According to r2SCAN, helium at an interstitial site in CaNi7Al8 in No. 160 (remark: in a cell of 48 atoms) has a binding energy of one added He atom of -0.66 eV and a volume that one added He atom takes up of 2.4 Å³. At the mTASK level, AgTlTe in No. 62 shows a calculated smallest direct gap of 1.418 eV. According to r2SCAN, CaMg5Sb4 in No. 164 has a density of 3.94 g/cm³, an energy above competing phases of 12 meV/atom and a cohesive energy of 2.77 eV/atom. At the r2SCAN+rVV10 level, Al–Si–O–N glass (26.9 at.% Al, 14.5 at.% Si, 36.9 at.% O and 21.7 at.% N) (remark: a learned potential made the glass) shows a harmonic heat capacity (100 K) of 0.209 J/(g K), a harmonic heat capacity (150 K) of 0.374 J/(g K), a harmonic heat capacity (200 K) of 0.522 J/(g K), a harmonic heat capacity (250 K) of 0.648 J/(g K), a harmonic heat capacity (300 K) of 0.751 J/(g K) and a harmonic heat capacity (400 K) of 0.899 J/(g K). At the SevenNet-l3i5 (machine-learned potential) level, Ta2CoAl3 in No. 166 shows a formation energy of -0.44 eV/atom. At the optB88-vdW level, Al3NAs2 in Imm2 shows a volume of 18.6 Å³/atom. At the r2SCAN level, Sn-119 Moessbauer spectrometry of Nb2AuSn in No. 123 shows an isomer shift against CaSnO3 or SnO2 (Sn) of 1.45 mm/s, a quadrupole splitting (Sn) of 1.18 mm/s, a field gradient Vzz (Sn) of -14.2 ×10²¹ V/m² and a field gradient's asymmetry (Sn) of 0.00. According to r2SCAN+rVV10, trigonal La2O3(0001) with a cubic BaSnO3(100) overlayer has a work of separation of 1.29 J/m², a shortest distance across of 1.99 Å and an interface dipole of -0.27 eV. At the r2SCAN+rVV10 level, rhombohedral RbLaSe2(10-11) with a B1 LiF(100) overlayer shows a work of separation of 0.207 J/m², a shortest distance across of 2.66 Å and an interface dipole of 0.419 eV. According to r2SCAN, ZrPd2Pt8 in No. 12 has a field gradient Vzz (Zr) of -1.75 ×10²¹ V/m², a field gradient's asymmetry (Zr) of 0.06, a quadrupole coupling size (Zr) of 7.46 MHz, a highest NQR line (Zr) of 2.24 MHz and a field gradient Vzz (Pd) of 1.42 ×10²¹ V/m². According to r2SCAN, PbSbO2At in No. 63 has a distance to the next valence band of 0.00 eV. At the r2SCAN + spin-orbit coupling level, VMn in No. 221 shows a spin magnetisation of 0.11 T. At the r2SCAN level, Hf2RhPd in No. 12 shows a resistivity times mean free path along worst axis of 16.5 ×10⁻¹⁶ Ω m². According to r2SCAN+rVV10, K2TlNpS4 in P2/m has an energy above hull of 76 meV/atom, a cohesive energy of 4.02 eV/atom, a density of 4.91 g/cm³ and a formation energy with spin-orbit coupling of -1.330 eV/atom. At the r2SCAN level, Au6Sn5 in No. 15 shows a calculated band gap of 0.00 eV. According to r2SCAN+rVV10 with HSE06 band edges, Fm-3m Be2C(111) on F-43m GaAs(111)B has a valence offset (film less substrate) of 0.283 eV and a conduction offset (film less substrate) of 0.886 eV.